DFT results

| Compound | Space group | System | Functional | Remark | Result |
|---|---|---|---|---|---|
| Sb2S3 | C2/m | S vacancy, site 4i at 0.43 0 0.15 | r2SCAN+rVV10 with HSE06 band edges | further charges may be stable | zero phonon line (hole capture at charge -2) 1.11 eV; relaxation energy (hole capture at charge -2) 0.28 eV; emission peak if radiative (hole capture at charge -2) 0.82 eV; emission width at 300 K (hole capture at charge -2) 0.29 eV |
| double perovskite barium indium tantalate | - | In antisite on the Ba site | r2SCAN with HSE06 band edges | further charges may be stable | zero phonon line (electron capture at charge +1) 3.40 eV; relaxation energy (electron capture at charge +1) 1.93 eV; mean phonon energy (electron capture at charge +1) 37 meV; lower bound on the Huang Rhys factor (electron capture at charge +1) 52.5; classical barrier to nonradiative capture (electron capture at charge +1) 0.28 eV; emission peak if radiative (electron capture at charge +1) 1.47 eV |
| cubic ordered ZnSe0.25S0.75 | P-43m, no. 215 | Se antisite on the Zn site | r2SCAN with HSE06 band edges | - | zero phonon line (hole capture at charge -1) 2.10 eV; relaxation energy (hole capture at charge -1) 1.23 eV; mean phonon energy (hole capture at charge -1) 12 meV; lower bound on the Huang Rhys factor (hole capture at charge -1) 101.1; classical barrier to nonradiative capture (hole capture at charge -1) 0.15 eV; emission peak if radiative (hole capture at charge -1) 0.87 eV |
| wurtzite gallium nitride | P63mc, no. 186 | Ru at an interstitial site | r2SCAN with HSE06 band edges | - | zero phonon line (hole capture at charge +1) 2.40 eV; relaxation energy (hole capture at charge +1) 0.81 eV; mean phonon energy (hole capture at charge +1) 63 meV; lower bound on the Huang Rhys factor (hole capture at charge +1) 13.0; classical barrier to nonradiative capture (hole capture at charge +1) 0.77 eV; emission peak if radiative (hole capture at charge +1) 1.59 eV |